First-principles data

Calculations on LiCdPTe4 (I-4) with optB88-vdW yield a min. optical phonon freq. at Γ (imag. as negative) of 34.44 1/cm.